Q: What does r²SCAN+rVV10 give for Ba6Ti4O13(O2) (Pm)?
A: The magnetic moment is 0.00 μB/formula unit.

Q: What does rMS-RPBEl give for W2VSnTe8 (P3m1, no. 156) (remark: another spin order may be lower)?
A: The magnetic moment is 1.32 μB/formula unit.

Q: What does PBE give for Mn2PCl (P3m1) (remark: not the ground state)?
A: The magnetic moment is 6.05 μB/formula unit.

Task: estimate the r²SCAN result for K3NaMo2O8 (P-3m1).
Answer: magnetic moment 0.00 μB/formula unit

Q: What does WC give for PdCo (P-6m2, no. 187)?
A: The magnetic moment is 2.29 μB/formula unit.

Q: What does r²SCAN give for barium dihydride (BaH2) (P4_2/mnm, no. 136)?
A: The magnetic moment is 0.00 μB/formula unit.

Q: What does r²SCAN give for double perovskite Ca2NiOsO6?
A: The magnetic moment is 0.00 μB/formula unit.

Task: estimate the r²SCAN+U result for cubic dipotassium hexafluoromanganate (remark: the magnetic order is undecided).
Answer: magnetic moment 0.00 μB/formula unit

Task: estimate the LDA (VWN) result for Mn2Co4SiSb (R-3m) (remark: another spin order may be lower).
Answer: magnetic moment 9.86 μB/formula unit

Q: What does r²SCAN+U give for BaYMn2O5 (P4/nmm, no. 129)?
A: The magnetic moment is 0.00 μB/formula unit.

Task: estimate the HSEsol result for Li2HfAs2 (P-3m1, no. 164).
Answer: magnetic moment 0.00 μB/formula unit

Task: estimate the r²SCAN result for Sr3Pr4O9 (C2/m) (remark: 4f moments left out).
Answer: magnetic moment 0.00 μB/formula unit